DFT results

Compound; Symmetry; Theory; Result
triclinic chromium manganese nickel silicide (Cr3Mn3Ni16Si7); #1; GGA-PBE; unit-cell volume (Z = 1) 339.3 Å³
monoclinic Sr2SiF8; #12; SevenNet-l3i5 (machine-learned potential); "conventional cell volume 325.9 Å³; number of atoms in the cell 22"
rhombohedral HgAlBSnO6; #146; SCAN+rVV10; "unit cell volume (hexagonal axes) 349.9 Å³; number of atoms in the cell 30"
trigonal Bi2Ag3AsSe6; #164; GGA-PBE; unit cell volume (12 atoms) 288.9 Å³